Simulation summary

crystal	symmetry	system	functional	remark	result
C<sub>14</sub>H<sub>10</sub>O<sub>2</sub>N<sub>2</sub>Br<sub>2</sub>	P-1, no. 2	-	r2SCAN+rVV10	-	DOS effective mass m<sub>d</sub>* of the conduction band 4.8 mₑ; effective density of states in the conduction band at 300 K 2.7e+20 per cm³; splitting between the lowest and second-lowest conduction bands 1.34 eV; effective mass of a hole (m*<sub>h</sub>) 1.4 mₑ; density of states effective mass of holes 3.2 mₑ; effective valence band density of states (300 K) 1.4e+20 per cm³
Cu<sub>2</sub>Ge<sub>3</sub>I<sub>12</sub>Zn<sub>2</sub>	P-1, no. 2	-	HSE06	-	theoretical bandgap 2.65 eV
fcc Ag(111) deposited on antifluorite K<sub>2</sub>S(111)	-	-	r2SCAN+rVV10	this method failed a lab check: work of separation	work per unit area to separate the interface into two free surfaces 0.368 J/m2
Ge<sub>7</sub>Ru<sub>16</sub>Si<sub>9</sub>	R3, no. 146	temperature: 600, bands: hse06, doping: 19	r2SCAN's bands fitted to HSE06's (with spin-orbit coupling)	-	band gap E<sub>g</sub> used in the calculation (HSE06 including spin–orbit interaction, overlap counted as negative) 0.55 eV
BeCuGaSe<sub>3</sub>	Cm, no. 8	magnesium-on-copper substitution, in the growth environment that most promotes this defect	r2SCAN with HSE06 band edges	-	defect formation energy at mid-gap 0.82 eV
CdHg3MgSe5	Imm2	at 4.5 GPa	EV93	-	median photon energy of the optical transitions 4.429 eV
Ir<sub>4</sub>Si<sub>5</sub>	P2<sub>1</sub>/m, no. 11	tin-on-iridium substitution (next to 3 Ir and 7 Si), 1-in-16 replacement	r2SCAN+SOC	doubtful: it includes the strain energy of another functional's geometry	substitutional energy 4.62 eV
Cr<sub>3</sub>O<sub>8</sub>Sr<sub>2</sub>	P-1, no. 2	-	r2SCAN+U	-	C11 242 GPa; C12 110 GPa; C13 82.4 GPa; C22 219 GPa; C23 75.9 GPa; C33 204 GPa
AgRhTe<sub>4</sub>	P2/m, no. 10	-	r2SCAN+rVV10	-	N(E<sub>F</sub>) 0.33 per eV per atom
AlClS	P3m1, no. 156	-	HSE06+D3	-	theoretical bandgap 4.95 eV
AuPt<sub>2</sub>Rh	R-3m, no. 166	-	r2SCAN	-	ε<sub>1</sub> at 633 nm -19; dielectric loss factor ε″ at 633 nm wavelength 24
AuBi<sub>5</sub>Na<sub>2</sub>O<sub>11</sub>	P4/mbm, no. 127	-	r2SCAN	-	ΔE(VB1–VB2) 0.00 eV
largely disordered Ba on amorphous Al2O3 with 7 O/nm² between them	-	-	r2SCAN with HSE06 band edges	a learned potential made the glass; doubtful	Φ<sub>Bp</sub> 5.309 eV
Hf<sub>3</sub>N<sub>6</sub>W	Ia-3, no. 206	-	r2SCAN	-	E<sub>form</sub> -1.44 eV per atom
Bi<sub>12</sub>AlO<sub>20</sub>	No. 197	-	r2SCAN	-	theoretical bandgap 0.00 eV
BaIn2Sn2	I4/mmm	-	r2SCAN	-	unscreened free-carrier plasma energy ħω_p 5.75 eV; lowest bare plasma energy over all polarisations 2.10 eV; lowest plasmon frequency 10.65 eV; α<sub>s</sub> (opaque sample) 38 %; daylight transmission at 10 nm thickness 19 %; width of the hyperbolic frequency range 0.72 eV